DFT results

formula; symmetry; functional; cell volume V (Z = 2) [Å³]
BaAgGaGe2; I-4m2, no. 119; PBEsol; 221.3